Simulation summary

CoCrP3PdSr in Pnma | r²SCAN | volume of the conventional unit cell (Z = 4) 465.6 Å³
LiPdTl2 in P4/mmm | r²SCAN | unit cell volume (Z = 1) 79.12 Å³ | volume per atom 19.78 Å³
AsSeTa in Pbcm | HSE06 | unit cell volume (Z = 4) 228.5 Å³ | volume per atom 19.04 Å³
MgSb2O6 in C2/m | rMS-RPBEl | unit-cell volume 232.9 Å³ | number of atoms in the cell 18
AlGaIn2Se6 in R3 | PBE+D3(BJ) | volume of the unit cell (hexagonal axes) 699.2 Å³ | number of atoms in the cell 30
BaPbMnO4 in I4mm | r²SCAN | unit-cell volume (14 atoms) 197.9 Å³
BBeTi in P63/mmc | r²SCAN | unit cell volume (6 atoms) 58.38 Å³
Ca2Ni3O8 in C2/m | r2SCAN+rVV10 | unit cell volume 284.4 Å³ | number of atoms in the cell 26
InYO2 in R-3m | r²SCAN | unit-cell volume (hexagonal axes) 199.8 Å³ | number of atoms in the cell 12
C22H32MnN12O10 in P-1 | r2SCAN+rVV10 | unit cell volume (77 atoms) 668.4 Å³ | volume per atom 8.680 Å³
GaInN2 in P-4m2 | PBE | unit cell volume 55.25 Å³ | number of atoms in the cell 4 | volume per atom 13.81 Å³
Cs2F4RbTl in P2/m | PBEsol+D3(BJ) | cell volume V 183.6 Å³ | number of atoms in the cell 8